Calculated properties

With PET-OMAD-S (machine-learned potential), we obtain for ordered Mg0.5Zn0.5O (#115) a lowest ω_opt(Γ) (< 0 if imaginary) of 174.5 1/cm, a mean linear expansion coefficient α at 300 K of 4.041 ppm/°C, a Grüneisen parameter at 300 K of 0.577, a Cp at 300 K of 38.72 J/(mol K) and an absolute entropy at 298.15 K of 38.40 J/(mol K). Calculations on Ir3Zn7 (C2/m) with DFT-r2SCAN yield an energy above the hull (EAH) of 50 meV atom⁻¹, an atomization energy per atom of 3.42 eV per atom, a Fermi-level density of states of 0.26 per eV per atom, a γ_band of 6.1 mJ/(mol K²), a ρ of 12.6 g/cm3 and a formation energy E_f calculated with spin–orbit coupling (SOC) of -0.237 eV per atom. With DFT-r2SCAN, we obtain for the La-Fe-Al compound LaFe6Al6 (#71) an energy above the hull (EAH) of 53 meV atom⁻¹, an atomization energy per atom of 4.37 eV per atom, a Fermi-level density of states of 0.49 per eV per atom, a γ_band of 14.9 mJ/(mol K²) and a ρ of 5.50 g/cm3. Calculations on the barium scandium nickel silicide BaScNi2Si2 (#99) with PBEsol+DMFT yield an electronic heat capacity coefficient of 10.830 mJ/(mol K²). With DFT-r2SCAN, we obtain for Ag8GaAl4 (Amm2) an energy above the hull (EAH) of 21 meV atom⁻¹, an atomization energy per atom of 3.12 eV per atom, a Fermi-level density of states of 0.26 per eV per atom, a γ_band of 8.1 mJ/(mol K²) and a ρ of 7.96 g/cm3. Calculations on NbAl8 (I4/mmm) with PBEsol+DMFT yield an electronic heat capacity coefficient of 14.535 mJ/(mol K²). With DFT-r2SCAN, we obtain for orthorhombic NiTiSi (#62) an energy above the hull (EAH) of 0.0 meV atom⁻¹, an atomization energy per atom of 5.54 eV per atom, a Fermi-level density of states of 0.12 per eV per atom, a γ_band of 0.84 mJ/(mol K²) and a ρ of 5.75 g/cm3. Calculations on the Zr-Ni-Cu compound ZrNiCu4 (#216) (in the unit cell of ZrAuCu4) with PBEsol+DMFT yield an electronic heat capacity coefficient of 5.232 mJ/(mol K²). With PBEsol+DMFT, we obtain for the palladium nickel silicide Pd2NiSi2 (#156) an electronic heat capacity coefficient of 8.905 mJ/(mol K²). With self-consistent phonons (a learned potential corrected by r²SCAN+rVV10, on DFT's structure as the potential relaxed it when warm), we obtain for the scandium indium selenide ScInSe2 (#166) a SCPH vibrational entropy S_vib at 300 K (r2SCAN-corrected potential) of 166.0 J/(mol K), a SCPH lattice vibrational free energy at 300 K (r2SCAN-corrected machine-learned force field) of -49.8 meV atom⁻¹, a volume at 300 K from SCPH with an r2SCAN-corrected machine-learned potential of 25.48 A^3/atom and an anharmonicity measure σ at 300 K from SCPH with an r2SCAN+rVV10-corrected potential of 0.29. Calculations on HfTa2CrC3 (R3m) with PBEsol+DMFT yield an electronic heat capacity coefficient of 18.060 mJ/(mol K²). With PBEsol+DMFT, we obtain for the Mo-Al compound Mo5Al2 (#166) an electronic heat capacity coefficient of 12.341 mJ/(mol K²). With r²SCAN+rVV10, we obtain for the barium silver thorium selenide Ba2Ag2ThSe5 (#12) a phonon contribution to the entropy (T = 50 K) of 82 J/(mol K), a phonon contribution to the entropy (T = 100 K) of 197 J/(mol K), a phonon contribution to the entropy (T = 200 K) of 350 J/(mol K), a phonon contribution to the entropy (T = 298 K) of 446 J/(mol K), a phonon contribution to the entropy (T = 600 K) of 618 J/(mol K) and a phonon contribution to the entropy (T = 1000 K) of 745 J/(mol K). Calculations on the Hf-Mn-Pd compound Hf4MnPd (#123) with DFT-r2SCAN yield an energy above the hull (EAH) of 58 meV atom⁻¹, an atomization energy per atom of 5.71 eV per atom, a Fermi-level density of states of 0.88 per eV per atom, a γ_band of 12.54 mJ/(mol K²), a ρ of 12.37 g/cm3 and a formation energy E_f calculated with spin–orbit coupling (SOC) of -0.251 eV per atom. With DFT-r2SCAN, we obtain for amorphous Nb25Ni25Ti25Zr25 (remark: a learned potential made the glass) a S_vib(300 K) of 4.25 k_B per atom and a zero point energy EZP of 29.2 meV atom⁻¹. Calculations on the barium iridium niobium oxide Ba4Ir3NbO12 (#166) with DFT-r2SCAN yield a phonon contribution to the entropy (T = 50 K) of 44 J/(mol K), a phonon contribution to the entropy (T = 100 K) of 142 J/(mol K), a phonon contribution to the entropy (T = 200 K) of 326 J/(mol K), a phonon contribution to the entropy (T = 298 K) of 472 J/(mol K), a phonon contribution to the entropy (T = 600 K) of 780 J/(mol K) and a phonon contribution to the entropy (T = 1000 K) of 1024 J/(mol K). With PBEsol+DMFT, we obtain for the magnesium cobalt bismuth oxide MgCo2BiO6 (#146) (under 16 GPa) an electronic heat capacity coefficient of 11.52 mJ/(mol K²). With DFT-r2SCAN, we obtain for Sr8Cu4Mn6O15S4 (C2/m) an energy above the hull (EAH) of 20 meV atom⁻¹, an atomization energy per atom of 5.02 eV per atom, a Fermi-level density of states of 0.06 per eV per atom, a γ_band of 5.2 mJ/(mol K²) and a ρ of 5.32 g/cm3. With DFT-r2SCAN, we obtain for ScZrAu4 (P4/mmm) an energy above the hull (EAH) of 0.0 meV atom⁻¹, an atomization energy per atom of 4.67 eV per atom, a Fermi-level density of states of 0.31 per eV per atom, a γ_band of 4.38 mJ/(mol K²), a ρ of 13.81 g/cm3 and a formation energy E_f calculated with spin–orbit coupling (SOC) of -0.795 eV per atom. Calculations on the Y-Ni-Cu compound Y5Ni2Cu (#140) with DFT-r2SCAN yield an energy above the hull (EAH) of 49 meV atom⁻¹, an atomization energy per atom of 4.44 eV per atom, a Fermi-level density of states of 1.10 per eV per atom, a γ_band of 20.72 mJ/(mol K²) and a ρ of 5.58 g/cm3. Calculations on C15 Fe2Y (#227) with DFT-r2SCAN yield a phonon contribution to the entropy (T = 50 K) of 7.8 J/(mol K), a phonon contribution to the entropy (T = 100 K) of 31.8 J/(mol K), a phonon contribution to the entropy (T = 200 K) of 73.2 J/(mol K), a phonon contribution to the entropy (T = 298 K) of 100.8 J/(mol K), a phonon contribution to the entropy (T = 600 K) of 151.8 J/(mol K) and a phonon contribution to the entropy (T = 1000 K) of 189.9 J/(mol K). Calculations on the scandium indium germanide Sc4In3Ge (#25) with DFT-r2SCAN yield an energy above the hull (EAH) of 123 meV atom⁻¹, an atomization energy per atom of 3.93 eV per atom, a Fermi-level density of states of 0.82 per eV per atom, a γ_band of 15.44 mJ/(mol K²) and a ρ of 5.41 g/cm3. With r²SCAN+rVV10, we obtain for Sc3AsTe3 (P21/m) an energy above the hull (EAH) of 48 meV atom⁻¹, an atomization energy per atom of 4.76 eV per atom, a Fermi-level density of states of 0.11 per eV per atom, a γ_band of 1.82 mJ/(mol K²), a ρ of 5.28 g/cm3 and a formation energy E_f calculated with spin–orbit coupling (SOC) of -1.438 eV per atom. With PBEsol+DMFT, we obtain for Ti3CN2 (#8) an electronic heat capacity coefficient of 14.298 mJ/(mol K²). Calculations on the Zr-Co-Cu compound Zr3Co2Cu (#123) with PBEsol+DMFT yield an electronic heat capacity coefficient of 16.854 mJ/(mol K²). With PBEsol+DMFT, we obtain for Tl-2212 (Tl2Cu2CaBa2O8) ([100] axis strained uniaxially by +0.8%) an electronic heat capacity coefficient of 5.00 mJ/(mol K²). With DFT-r2SCAN, we obtain for the manganese iron boride MnFeB (#63) an energy above the hull (EAH) of 47 meV atom⁻¹, an atomization energy per atom of 4.96 eV per atom, a Fermi-level density of states of 0.44 per eV per atom, a γ_band of 3.12 mJ/(mol K²) and a ρ of 7.09 g/cm3. Calculations on the manganese tin oxide MnSn2O6 (#136) with r²SCAN+U yield a molar heat capacity at constant volume at 50 K of 15.3 J/(mol K), a molar heat capacity at constant volume at 100 K of 55.8 J/(mol K), a molar heat capacity at constant volume at 200 K of 123.3 J/(mol K), a molar heat capacity at constant volume at 298 K of 162.9 J/(mol K), a molar heat capacity at constant volume at 600 K of 205.2 J/(mol K) and a molar heat capacity at constant volume at 1000 K of 216.9 J/(mol K). With PBEsol+DMFT, we obtain for rutile VO2 an electronic heat capacity coefficient of 17.748 mJ/(mol K²). Calculations on the scandium tungsten germanide ScWGe2 (#55) with PET-OMat, harmonic, on a structure that the potential relaxed and DFT didn't yield an upper-to-lower edge frequency ratio of the lowest phonon band gap (machine-learning potential, 1 if no gap) of 1, a zero-point energy from a machine-learned potential of 30.8 meV atom⁻¹ and a S_vib (298 K, MLIP) of 132.0 J/(mol K). With r²SCAN+rVV10, we obtain for amorphous Hf58Ta30Si12 oxide (remark: a learned potential made the glass) a S_vib(300 K) of 2.36 k_B per atom and a zero point energy EZP of 73.4 meV atom⁻¹. Calculations on the lutetium rhodium hydride LuRhH6 (#166) with DFT-r2SCAN yield a lowest ω_opt(Γ) (< 0 if imaginary) of 71.10 1/cm, a mean linear expansion coefficient α at 300 K of 20.72 ppm/°C, a linear thermal expansion coefficient perpendicular to the c axis at 300 K of 41.81 ppm/°C, a linear expansion coefficient α∥c at 300 K of -21.45 ppm/°C, a Grüneisen parameter at 300 K of 2.190 and a Cp at 300 K of 97.36 J/(mol K).